Computed values

| compound | space group | system | experiment | method | remark | formation energy [eV/atom] |
|---|---|---|---|---|---|---|
| monoclinic V2NaO4 | No. 11 | - | - | r2SCAN+U | - | -2.40 |
| Ni3OsIr2Pt2 | Pmm2 | - | - | r2SCAN | - | 0.02 |
| WC-type VN | No. 187 | - | VN (Fm-3m): formation enthalpy -52 kcal/mol (298 K) | PBEsol | - | -1.41 |
| trigonal Cd4RbS4Cl | No. 156 | - | - | r2SCAN | - | -1.04 |
| tetragonal BiZnBaSb | No. 139 | - | - | r2SCAN+rVV10 | - | -0.72 |
| monoclinic Si2GeP4 | No. 11 | - | - | PBE+D3 | doubtful: it includes the strain energy of another functional's geometry | 0.13 |
| orthorhombic Si2As2O | No. 36 | - | - | PBE | - | -0.68 |
| BaPd3As4 | P6/mmm | - | - | r2SCAN | - | -0.47 |
| hexagonal BiPtLa | No. 189 | treated as non-magnetic | - | PBE | - | -0.91 |
| tetragonal YGeB | No. 109 | - | - | r2SCAN | - | -0.54 |
| rhombohedral ReSi2CN3 | No. 160 | - | - | r2SCAN+rVV10 | - | -0.73 |
| Nb3CN | R3m | - | - | PW91 | doubtful: it includes the strain energy of another functional's geometry | -0.84 |
| tetragonal H2O | No. 109 | - | H2O (ice, P63/mmc): formation enthalpy -70.4 kcal/mol (273 K, at 0 C, from gaseous H2 and O2) | r2SCAN+rVV10 | - | -1.06 |
| cubic AgAcO3 | No. 221 | - | - | r2SCAN | - | -1.83 |
| orthorhombic PtK2P2 | No. 63 | - | - | r2SCAN+rVV10 | - | -0.63 |
| KNa3I4 | Pm-3m | - | - | PBEsol | - | -1.45 |
| rhombohedral LaCsPo2 | No. 160 | - | - | HSEsol | - | -1.46 |
| Ca2RhAl | R3m | - | - | r2SCAN | - | -0.50 |
| tetragonal ReGaRaN4 | No. 82 | - | - | PBEsol | - | -0.47 |
| Be2VO3F3 | C2 | - | - | r2SCAN | - | -3.03 |
| trigonal Al2SrH2 | No. 164 | - | - | r2SCAN+rVV10 | - | -0.38 |
| rhombohedral CuPt3As8 | No. 148 | - | - | r2SCAN | - | -0.39 |
| CsLuHfO4 | P2/c | - | - | r2SCAN | - | -3.32 |
| hexagonal ZnTi2C | No. 194 | - | - | r2SCAN | - | -0.62 |